Computed values

| Formula | Space group | Theory | Remark | E<sub>mix</sub> (ref. NaHF<sub>2</sub> and NaHCl<sub>2</sub>, both Pnnm) [meV atom⁻¹] |
|---|---|---|---|---|
| Na<sub>2</sub>H<sub>2</sub>Cl<sub>3</sub>F | Pm | r²SCAN+D3(BJ)-ATM | doubtful: the cell and its end members may not have kept one structure | 21.62 |